Computed values

- MnFeAl<sub>2</sub> (P4/mmm): DFT (r2SCAN) EFG V<sub>zz</sub> (Al) -0.88 ×10²¹ V/m², Al-site field-gradient asymmetry parameter 0.14, Al quadrupolar coupling magnitude 3.11 MHz, highest ν<sub>NQR</sub>(Al) 0.929 MHz
- Au<sub>2</sub>InO<sub>4</sub> (I4<sub>1</sub>/a): DFT (r2SCAN) (remark: without LO-TO splitting) highest phonon wavenumber at q = 0 (without LO–TO splitting) 557 cm-1
- Na3BaSr2Sb2As (Amm2): r2SCAN+rVV10 E above hull 16 meV per atom, energy of cohesion 3.06 eV per atom, density 4.15 g/cm³, formation energy with SOC -1.042 eV per atom
- R-3m Sr2NBr(0001) on P63/mmc MoSe2(0001): r2SCAN+rVV10 ideal work of separation 0.173 J m⁻², shortest nearest-neighbour distance across the interface 3.59 angstrom, dipole-induced potential shift at the interface -0.101 eV
- BiOBr monolayer supported on TaSe<sub>2</sub>: r2SCAN+rVV10 work per unit area to rigidly separate the interface 0.228 J m⁻², height of the monolayer above the substrate surface 3.408 angstrom, work function Φ of the contact 5.602 eV
- CaCu2Au3 (P6/mmm): DFT (PBEsol) lowest zone-center optical phonon frequency (negative if imaginary) 45.07 cm-1
- C4H17N8O4PS2 (P-1): r2SCAN+rVV10 carbon 2p occupation number per atom 1.8, normalized first moment of the occupied C 2p projected density of states about the VBM -6.46 eV, hydrogen 1s occupation number per atom 0.5, normalized first moment of the occupied H 1s projected density of states about the VBM -7.70 eV, phosphorus 3p occupation number per atom 1.5, normalized first moment of the occupied P 3p projected density of states about the VBM -5.42 eV
- alpha-SnO, F on the O site complexed with In on the Sn site (F<sub>O</sub>–In<sub>Sn</sub>): hybrid DFT (HSE06) complex binding energy (> 0 is attractive) for Fermi level at the valence band maximum 0.37 eV, complex binding energy (> 0 is attractive) for Fermi level in the middle of the gap 0.37 eV, complex binding energy (> 0 is attractive) for Fermi level at the conduction band minimum 0.37 eV, complex binding energy (> 0 is attractive) for neutral defects 0.99 eV
- Sc<sub>2</sub>Ru<sub>3</sub>In (Cmmm), (100) face, 8.8 Å slab: hybrid DFT (HSE06) work function Φ 4.26 eV
- Sr<sub>2</sub>Cu<sub>4</sub>SnAs<sub>3</sub> (P-4m2): DFT (r2SCAN) absorptive part ε<sub>2</sub> of the interband dielectric function averaged from 800 to 2500 nm 26
- MnNb<sub>3</sub>Se<sub>8</sub> (P-6m2): r2SCAN+rVV10 theoretical energy band gap 0.00 eV
- LaPt<sub>2</sub>In (P6<sub>3</sub>/mmc): DFT (r2SCAN) bare plasma frequency ω<sub>pl</sub> 4.67 eV, Fermi velocity v<sub>F</sub> (rms) 6.21 ×10⁵ m/s, λ × ρ<sub>0</sub> 15.4 ×10⁻¹⁶ Ω m², ω<sub>p</sub>,min 3.93 eV, largest principal plasma frequency 5.00 eV, resistivity × MFP along the best axis 13.7 ×10⁻¹⁶ Ω m²
- BaCuF<sub>6</sub> (R-3m): DFT (r2SCAN) average Ba Bader charge 1.80 e, average Cu Bader charge 1.81 e, average F Bader charge -0.60 e
- orthorhombic LaInO3 (Pnma): DFT (r2SCAN) average linear coefficient of thermal expansion (CTE) at 1000 K 9.2 10⁻⁶/K, average linear coefficient of thermal expansion (CTE) at 1300 K 9.3 10⁻⁶/K
- CePt<sub>3</sub>B (P4mm): DFT (r2SCAN) (remark: metallic, and in good metals electrons carry most of the heat) Pugh's ductility index (B/G) 2.71, compressional wave velocity 4.21 km/s, transverse speed of sound 2.09 km/s, mean sound speed 2.35 km/s, characteristic Debye temperature Θ 275 K, κ<sub>L</sub>,min 0.72 W m-1 K-1
- C<sub>25</sub>H<sub>28</sub>O<sub>4</sub> (P1): r2SCAN+rVV10 conduction-band density-of-states effective mass 8.3 m_e, effective density of states for electrons at T = 300 K 6e+20 cm⁻³, E<sub>CB2</sub> − E<sub>CB1</sub> 0.24 eV, hole effective mass m<sub>h</sub>* 22 m_e, m*<sub>DOS</sub>,h 10 m_e, effective density of states in the valence band at 300 K 8.2e+20 cm⁻³
- C14H6CuN7 (C2221): r2SCAN+rVV10 effective mass of electrons 2.80 m_e
- TiVC (I-42d): DFT (r2SCAN) atomic volume 12.0 Å3/atom
- KTiPSe5 (C2/m): r2SCAN + SOC (remark: The undoped crystal's own electrons and holes change the coefficient by 10 μV/K or more up to 10¹⁹ per cm³ at 900 K, and the second set's often at heavier doping and lower temperature too. Those values hang on the gap, and on giving electrons and holes the same relaxation time. r2SCAN usually makes a gap too narrow. HSE06 gives these bands a gap of 1.63 eV) intrinsic carrier concentration at 600 K 1.8e+16 cm⁻³, intrinsic carrier concentration at 900 K 9.8e+17 cm⁻³
- V<sub>2</sub>H (I4<sub>1</sub>/amd): DFT (r2SCAN) average V Bader charge 0.36 e, average H Bader charge -0.71 e
- Tl<sub>2</sub>Cu<sub>2</sub>GeTe<sub>4</sub> (Fmm2): r2SCAN+rVV10 thallium 6s occupation number per atom 1.9, occupied Tl 6s band center relative to the Fermi level -5.33 eV, thallium 6p occupation number per atom 1.2, copper 3d occupation number per atom 9.8, occupied Cu 3d band center relative to the Fermi level -2.46 eV, germanium 4s occupation number per atom 1.5
- CoPdNi<sub>4</sub> (P3m1), uniaxially strained by -1.2% along [11-20]: r2SCAN+rVV10 average DOS within approximately ±0.2 eV of the Fermi level 1.123 states/eV per atom, spin polarisation of the electronic states near the Fermi level -72.65 %, largest local magnetic moment (spin contribution) 2.015 Bohr magnetons
- Mg<sub>2</sub>Al<sub>2</sub>S<sub>5</sub> (P-3m1): rev-vdW-DF2 theoretical minimum direct band gap 2.10 eV
- LiCuO (I4/mmm), H interstitial defect (H<sub>i</sub>), growth conditions giving the lowest defect formation energy: r2SCAN with HSE06 band edges E<sub>form</sub> at the VBM (q = +1) 1.19 eV, E<sub>form</sub> at the VBM (q = 0) 1.81 eV, E<sub>form</sub> at the VBM (q = -1) 3.42 eV